Calculated properties

Q: What does PBEsol give for Fe4 Ni1 Pt1 (P6/mmm, hexagonal) (remark: doubtful)?
A: The magnetocrystalline anisotropy energy E$_{MCA}$ (positive favors an easy axis) is -0.418 meV atom⁻¹ and the MAE per unit volume (positive for easy-axis anisotropy) is -5.859 MJ/m³.

Task: estimate the WC result for Bi1 Mn1 Rb1 (P4/nmm, tetragonal) (remark: not the ground state; doubtful).
Answer: magnetocrystalline anisotropy energy E$_{MCA}$ (positive favors an easy axis) -0.959 meV atom⁻¹ and MAE per unit volume (positive for easy-axis anisotropy) -4.688 MJ/m³